At the r2SCAN+rVV10 level, K3InSb2 (Ibam) shows a unit cell volume (Z = 4) of 929.5 Å³ and a volume per atom of 38.73 Å³. At the DFT-PBEsol level, barium carbodiimide (R3̄m, #166) shows a unit cell volume (hexagonal axes, 12 atoms) of 241.0 Å³. According to PET-MAD-S 1.6+D3(BJ) (machine-learned potential), PoTe₃Cl₄ (Cm, #8) has a cell volume (Z = 2) of 472.7 Å³ and a volume per atom of 29.54 Å³. According to r2SCAN+rVV10, C₁₂H₉I₂N₃Pb (Cc, #9) has a unit-cell volume (Z = 4) of 1410 Å³. According to DFT (LDA), KCsAsF₆ (P3m1, #156) (remark: doubtful: it relaxed to a cell whose proportions differ from the given one's by over 8%) has a unit cell volume (9 atoms) of 139.1 Å³. At the DFT-HSE06 level, alpha-PbO2-type tin(IV) oxide (Pbcn, #60) shows a unit cell volume (12 atoms) of 142.0 Å³. At the DFT-r2SCAN level, anatase-type ZrO2 (I41/amd) shows a cell volume V (Z = 4) of 172.3 Å³ and a volume per atom of 14.36 Å³. At the PET-OMat-S (machine-learned potential) level, Ba₂PCl (R3̄m, #166) shows a unit-cell volume (hexagonal axes, 12 atoms) of 436.6 Å³ and a volume per atom of 36.38 Å³.